Simulation summary

formula & symmetry & case & functional & remark & result \\
\hline
CeIrGe & Pnma & - & r2SCAN meta-GGA & - & EFG asymmetry parameter η at the Ge site 0.05 \\
ZrSnS3 & Pnma & interstitial Zr & r²SCAN+rVV10 with HSE06 band edges & further charges may be stable & ZPL (e⁻ capture at q = +4) 0.86 eV; Franck–Condon shift for electron capture at charge +4 0.31 eV; average vibrational quantum for electron capture by a centre of charge +4 25 meV; Huang–Rhys factor S (lower bound, electron capture, q = +4) 12.7; classical nonradiative multiphonon (NMP) barrier for electron capture in charge state +4 0.24 eV; luminescence peak if a centre of charge +4 captures an electron radiatively 0.55 eV \\
Sc2Pt3Sn & P-3m1 & - & r2SCAN meta-GGA & - & average QTAIM charge of Sc 1.69 e; average QTAIM charge of Pt -1.33 e; average QTAIM charge of Sn 0.62 e \\
Ba2(TeO2)(TeO3) & Pm, no. 6 & - & r2SCAN meta-GGA & - & Fröhlich coupling constant α for electrons 4.95; electron polaron binding energy E_p 174 meV; hole Fröhlich coupling constant 4.32; hole polaron binding energy 147 meV; average energy of the polar longitudinal-optic modes 32 meV \\
BaPd(SO4)2 & C2/m, no. 12 & N-on-O substitution (N_O), lattice site 8j, frac. coords. 0.0 0.26 0.31, grown under conditions where the defect forms most readily & r²SCAN with HSE06 band edges & - & E_form (E_F at midgap) 3.28 eV \\
Gd2OsAg & P4/mmm, no. 123 & - & r2SCAN meta-GGA & - & atomic volume 22 Å³ per atom \\
Ba2PtIrN2 & Pmmm, no. 47 & - & r2SCAN meta-GGA & - & formation enthalpy -0.7 eV/atom \\
PbRuO3 & P6_3mc, no. 186 & - & DFT (PBEsol) & - & theoretical band-gap energy 0.0 eV \\
SrMgAsI & R-3m, no. 166 & - & r²SCAN+rVV10 & - & m_n* parallel to the (001) plane 0.31 m_e; electron mass parallel to the c-axis 2.9 m_e \\
CaHgF4 & P4/mmm, no. 123 & - & r²SCAN+rVV10 & - & bulk modulus 101 GPa \\
Co3Al2 & P4/mmm, no. 123 & - & PBEsol+DMFT & - & long-time d-shell moment in the paramagnet (maximum over sites) 1.524 μB; largest equal-time local magnetic moment of any d shell 1.843 μB; m*/m_band 2.779 \\
TeSeO4 & Ima2, no. 46 & - & diffusion Monte Carlo on cohesion (with LDA's fixed nodes) & - & cohesive energy E_coh from diffusion quantum Monte Carlo 3.44 eV/atom \\
CaRh3GaGe & P-6m2, no. 187 & - & r2SCAN meta-GGA & - & average QTAIM charge of Ca 1.45 e; average QTAIM charge of Rh -0.68 e; average QTAIM charge of Ga 0.36 e; average QTAIM charge of Ge 0.23 e \\
ZnMoN2 & P6_3/mmc, no. 194 & (0001) in-plane biaxial strain of +1%, no out-of-plane cell relaxation & AM05 & - & strain energy 4.103 meV atom⁻¹; mean biaxial stress (tension positive) 6.980 GPa \\
RbKZnSn & P2_1/m, no. 11 & (001) in-plane biaxial strain of +3.6%, no out-of-plane cell relaxation & HSE06 hybrid DFT & without LO-TO splitting & maximum zone-center phonon frequency (no LO-TO splitting) 221 cm⁻¹ \\
θ-alumina & C2/m, no. 12 & Mn diffusing interstitially, q=0, unpaired electrons: 3 & HSE06 hybrid DFT & - & E_m along [0 1 0] 0.02 eV \\
Sm2Rh3Ge5 & Ibam, no. 72 & - & r2SCAN meta-GGA & metallic, and in good metals electrons carry most of the heat & ratio of bulk modulus to shear modulus 2.64; P-wave velocity V_P 4.75 km s⁻¹; transverse sound velocity 2.38 km s⁻¹; Debye-averaged speed of sound 2.67 km s⁻¹; T_D 303 K; lower limit of lattice thermal conductivity 0.77 W/mK \\
Co3RuGa4 & Im-3m & - & DFT (PBEsol) & - & volumetric mass density 9.63 g cm⁻³; energy relative to competing phases 0 meV atom⁻¹; density of states at the Fermi energy 0.34 per eV per atom \\
BaCu3O4 & Pm-3n, no. 223 & - & r²SCAN+U, quasi-harmonic to first order & - & r2SCAN+U mean linear CTE at 300 K 14.5 ppm/°C; mean linear thermal expansion coefficient from 300 to 1000 K calculated with r2SCAN+U 15.9 ppm/°C; mode-averaged Gruneisen parameter ⟨γ⟩ at T = 300 K calculated with r²SCAN+U 2.02; r2SCAN+U thermal pressure coefficient at 300 K 5.72 MPa/K \\
antiperovskite MgNi3C & - & - & revPBE+D3 & - & formation enthalpy -0.1 eV/atom \\
Y2Zn6Ge3 & P-62m, no. 189 & - & vdW-DF-cx & doubtful: it includes the strain energy of another functional's geometry & formation enthalpy -0.4 eV/atom \\
Ba4Pt3Ge & Pmm2 & - & r2SCAN meta-GGA & - & ħω_p (intraband, unscreened) 2.24 eV; minimum Drude plasma frequency over polarization directions 1.13 eV; first (lowest) plasmon energy 8.74 eV; solar absorptivity of the opaque material 57 %; daylight transmission at 10 nm thickness 36 %; hyperbolic window width 0.00 eV \\
diamond cubic Si & Fd-3m & Pt on Si's site & r²SCAN with HSE06 band edges & - & 300 K emission peak width (FWHM) for capture of a CBM electron by the +1 charge state 0.23 eV \\
TaRh2B4 & Immm & +1.5% uniaxial strain along [001], other dimensions held & r2SCAN meta-GGA & - & lowest zone-center optical phonon frequency (negative if imaginary) 108.2 cm⁻¹ \\